Computed values

| crystal | space group | theory | result |
|---|---|---|---|
| SrAg2O2 | I41/amd | r²SCAN | C11 92.0 GPa; C12 39.3 GPa; C13 72.2 GPa; C44 13.8 GPa |
| BiCu<sub>3</sub>O<sub>8</sub>Se<sub>2</sub>Br | #59 | r2SCAN+rVV10 | C11 117 GPa; C12 72.2 GPa; C13 42.1 GPa; C22 130 GPa; C23 40.4 GPa; C33 90.2 GPa |